Calculations on monoclinic Ba$_2$Ga$_2$GeSb$_6$Sn in Pm with GAM yield a volume of the conventional unit cell of 446.3 Å³ and a number of formula units Z of 1.

Calculations on trigonal CZr$_3$ in P3m1 with DFT (r2SCAN) yield a volume of the conventional unit cell of 1523 Å³ and a number of atoms in the cell of 80.

Calculations on MgZn3O4 in Amm2 with MACE-MPA-0 (machine-learned potential) yield a volume of the conventional unit cell (16 atoms) of 206.8 Å³.

Calculations on tetragonal BiOSc$_2$ in P4/nmm with DFT (r2SCAN) yield a volume of the conventional unit cell of 149.9 Å³, a number of atoms in the cell of 8 and a volume per atom of 18.74 Å³.

With DFT-PBEsol, we obtain for orthorhombic AlFe$_2$Pt$_3$ in Cmmm a volume of the conventional unit cell of 328.1 Å³ and a number of formula units Z of 4.

With DFT-PBE, we obtain for wurtzite GaN in P63mc a volume of the conventional unit cell (4 atoms) of 47.03 Å³.

With PET-OMat-S (machine-learned potential), we obtain for orthorhombic Al$_2$Mg in Cmcm a volume of the conventional unit cell of 220.0 Å³ and a number of atoms in the cell of 12.

With PET-MAD-S 1.6 (machine-learned potential), we obtain for hexagonal HfS in P6$_3$/mmc a volume of the conventional unit cell of 67.64 Å³ and a number of formula units Z of 2.

Calculations on monoclinic AcBr$_6$NaRb$_2$ in P2$_1$/c with r2SCAN+rVV10 yield a volume of the conventional unit cell (Z = 2) of 731.4 Å³ and a volume per atom of 36.57 Å³.

With r2SCAN+rVV10, we obtain for Cs2PdBr6 in I4/mmm a volume of the conventional unit cell of 581.8 Å³ and a number of formula units Z of 2.

Calculations on monoclinic KNiO$_4$Sn in C2/m with DFT (r2SCAN) yield a volume of the conventional unit cell (Z = 4) of 403.2 Å³.

Calculations on monoclinic SSe$_3$Sn$_3$ in P2$_1$/m with rVV10 yield a volume of the conventional unit cell (Z = 2) of 385.6 Å³ and a volume per atom of 27.55 Å³.

Calculations on monoclinic Au$_3$Bi$_3$SeTe$_5$ in Cm with HISS (remark: doubtful: the cells may differ in a second way, such as a distortion that only some of them made, so their differences needn't come from the stated change) yield a volume of the conventional unit cell of 735.0 Å³, a number of atoms in the cell of 24 and a volume per atom of 30.62 Å³.

With DFT (r2SCAN), we obtain for Ca2PbO3 in P-3m1 a volume of the conventional unit cell (6 atoms) of 90.90 Å³.

With PBE+D3(BJ), we obtain for 4H-Se$_2$Sn in P6$_3$mc a volume of the conventional unit cell of 153.1 Å³ and a number of atoms in the cell of 6.

With PET-OMAD-S (machine-learned potential), we obtain for rhombohedral Ge$_2$SiSn$_2$ in R3m a volume of the conventional unit cell (hexagonal axes) of 799.0 Å³, a number of formula units Z of 6 and a volume per atom of 26.63 Å³.